DFT (r2SCAN) run on hexagonal TiS (P6̄m2) finished: unit cell volume = 29.66 Å³, number of formula units Z = 1, volume per atom = 14.83 Å³
HSEsol run on Cs2TeO4 (Pnma) finished: unit cell volume = 652.7 Å³, number of atoms in the cell = 28
PBE+D3(BJ) run on tetragonal ZnSn₂MgO₄ (I4mm) finished: unit cell volume (16 atoms) = 271.3 Å³, volume per atom = 16.95 Å³
DFT-PBEsol run on CsLuTe2 (P63/mmc) finished: unit cell volume = 291.7 Å³, number of atoms in the cell = 8